Compound & Space group & Theory & Total energy with respect to the F-43m-ordered phase [meV atom⁻¹] \\
\hline
TaTcIrAl & P4/nmm & MS1 & 29.73 \\